monoclinic hafnium zirconium carbide HfZr2C2 in C2/c, No. 15 / the RPA on formation and cohesion (on r2SCAN's orbitals) (remark: from hcp Zr) / formation energy from exact exchange plus RPA correlation (EXX+RPA): -0.84 eV/atom